| Crystal | Space group | System | Theory | Remark | Result |
|---|---|---|---|---|---|
| amorphous Ge78Pb22 oxide | - | - | r²SCAN+rVV10 | a learned potential made the glass | κ$_{min}$ (Cahill-Pohl, 300 K) 0.57 W/mK; high-temperature limit of the Cahill-Pohl minimum thermal conductivity 0.60 W/mK; longitudinal sound speed c$_L$ 3.19 km/s; transverse sound speed c$_T$ 1.76 km/s |
| PbZnSeTe | Cc, monoclinic | - | DFT-PBEsol | doubtful | total (electronic + ionic) dielectric constant 30 |
| Ba$_{13}$Sn$_8$Si$_6$As$_{22}$ | I$\bar{4}$2m, tetragonal | - | r²SCAN+rVV10 | - | electron DOS mass m$_{de}$ 0.85 mₑ; conduction band effective density of states N$_c$ at 300 K 2e+19 per cm³; CB1–CB2 separation 0.22 eV; m$_h$* 2.7 mₑ; DOS effective mass m*$_{DOS}$ (holes) 4.1 mₑ; VB effective density of states at 300 K 2.1e+20 per cm³ |
| Na$_6$MgS$_4$ | P6$_3$mc, hexagonal | F$_{\mathrm{S}}$ defect, 6c site (0.19, 0.81, 0.6), most favorable growth conditions for this defect | r²SCAN with HSE06 band edges | - | E$_{form}$ at the VBM (q = +1) -1.71 eV |
| MgRh$_4$Ga$_3$ | R$\bar{3}$m, rhombohedral | - | DFT-r2SCAN | - | ε$_2$^inter(0.5 eV) 14; ε$_2$^inter(0.75 eV) 16; ε$_2$^inter(1 eV) 21; ε$_2$^inter(1.25 eV) 22; ε$_2$^inter(1.5 eV) 20; ε$_2$^inter(2 eV) 18 |
| Mg$_2$TeSe | Cm, monoclinic | - | r²SCAN+rVV10 and r²SCAN | - | electron Fröhlich parameter α$_e$ 0.617; electron polaron binding energy E$_p$ 24 meV; e⁻ polaron eff. mass 0.23 mₑ; dimensionless Fröhlich hole–phonon coupling constant 1.50; polaronic binding energy of a hole 60 meV; hole effective mass including the polaron correction 1.2 mₑ |
| Ba$_2$Tl$_2$O$_5$ | Ima2, orthorhombic | - | PET-MAD-S 1.6 (machine-learned potential) | without LO-TO splitting | highest Γ-point phonon frequency 618 cm^-1 |
| layered hexagonal MgMoN$_2$ | - | - | HSE06 (on a learned potential's structures, which DFT didn't relax again where its forces were small, with any size correction from that potential's own relaxations, and in HSE06's lattice) | - | lowest barrier to long-range interstitial Cu migration with the HSE06 hybrid functional 0.959 eV |
| Sc9ZrIn2 | P4/mmm | - | DFT-r2SCAN | - | K$_0$ 64 GPa |
| K$_3$Pr$_2$AcS$_6$ | C2/m, monoclinic | - | r²SCAN+rVV10 shifted to the HSE06 gap | - | RI (long-wavelength limit) 2.14; high-frequency dielectric constant 4.57; index of refraction n for 589 nm light 2.24; double refraction at long wavelengths 0.109; Δn(589 nm) 0.135; ν$_d$ 15 |
| non-crystalline Al$_{0.4}$O$_{0.6}$ | - | Y$_{\mathrm{Al}}$ defect, site average, E$_F$ = 0 at the VBM, chemical potentials from bulk hcp Y and fcc Al | DFT-r2SCAN | the same calculation in HSE06 failed its lab check; a learned potential made the glass | formation energy of the defect with charge +1 0.15 eV; formation energy of the defect with charge 0 0.19 eV; formation energy of the defect with charge -1 4.80 eV |
| SiTe2 | P21/c | sheet, 1 layer | r²SCAN+rVV10 | - | cleavage energy 0.3 J/m2 |
| CuCoSnSe$_4$ | Imma, orthorhombic | - | BEEF-vdW | - | formation energy from the elements -0.3 eV atom⁻¹ |
| MnSn$_2$Te$_3$ | Pnma, orthorhombic | - | r²SCAN+rVV10 shifted to the HSE06 gap | - | RI (long-wavelength limit) 3.82; high-frequency dielectric constant 14.6; index of refraction n for 589 nm light 5.08; double refraction at long wavelengths 0.421; Δn(589 nm) 1.249; E$_{onset}$ (direct absorption, α = 1/μm) 1.15 eV |
| La$_2$Au$_4$Zn$_3$Al | P$\bar{4}$m2, tetragonal | (001) face, a half layer of Au termination above Zn | DFT-r2SCAN | - | displacement of surface gold atoms away from the middle of the slab -0.38 Å |
| I-42m Ag2BaGeS4(110) on Fm-3m HfO2(111) | - | - | r²SCAN+rVV10 with HSE06 band edges | - | VBO (film relative to the substrate) 2.75 eV; CBO (film relative to the substrate) -1.05 eV |